First-principles data

At the r2SCAN0 level, rhombohedral Na$_3$LuF$_6$ (R3) shows a cell volume per atom of 13.9 Å³/atom.